First-principles data

Calculations on YAuO2 (R-3m) with DFT (r2SCAN) yield a mass density of 8.00 g/cc, a decomposition energy ΔE_d (compound minus competing phases) of 60 meV per atom and a cohesive energy of 5.75 eV atom⁻¹.

With DFT (r2SCAN), we obtain for Sr2OF2 (P-3m1) a mass density of 4.60 g/cc and a cohesive energy of 5.32 eV atom⁻¹.

Calculations on SrCa3MgZn3 (Fmmm) with DFT (r2SCAN) yield a mass density of 3.280 g/cc, a mean distance to the closest neighbouring atom of 3.226 Å, an a-axis lattice constant of 10.69 Å, a cell length b of 10.73 Å, a lattice parameter c of 15.12 Å and a mean bond length at the Sr site for 14-fold coordination of 3.526 Å.

Calculations on α-Li2IrO3 (C2/m) with DFT (r2SCAN) yield a mass density of 7.87 g/cc, a decomposition energy ΔE_d (compound minus competing phases) of -4 meV per atom and a cohesive energy of 4.69 eV atom⁻¹.

Calculations on a-Si22.7B15.8O46.1N15.4 with r2SCAN+rVV10 (remark: a learned potential made the glass) yield a ρ of 2.292 g/cc, an E-modulus of 77.737 GPa, an average cation coordination of 3.573, an average bond length d_avg of 1.569 Å and a formation energy per atom of -2.267 eV atom⁻¹.

Calculations on ScMn3N4 (Pm-3m) with DFT (r2SCAN) yield a mass density of 5.60 g/cc, a cohesive energy of 5.05 eV atom⁻¹ and a DOS(E_F) of 0.243 per eV per atom.

With DFT (r2SCAN), we obtain for Co2Pt (Cmcm) a mass density of 13.84 g/cc, a decomposition energy ΔE_d (compound minus competing phases) of 38 meV per atom, a cohesive energy of 5.13 eV atom⁻¹ and a DOS(E_F) of 0.74 per eV per atom.

With DFT (r2SCAN), we obtain for TiZr2LaN5 (Pnma) a mass density of 6.42 g/cc and a cohesive energy of 6.65 eV atom⁻¹.